According to r²SCAN+rVV10, La4Bi3Sb [P2/c] has a mean Bader effective charge QB of La of 1.57 e, a mean Bader effective charge QB of Bi of -1.55 e and a mean Bader effective charge QB of Sb of -1.63 e.
At the DFT (r2SCAN) level, Sr4Nb2O9 [P1] shows a hole effective mass along the a axis of 1.7 m_e and a hole effective mass at 7° from the normal to the ac plane of 19 m_e.
According to hybrid DFT (HSE06), CaFeP2O7 [P-1] has a maximum magnitude of the atomic-sphere moment μ(Fe) of 3.51 μB.
At the rVV10 level, CS2 [R-3c] shows a cell volume per atom of 25 Å³ per atom.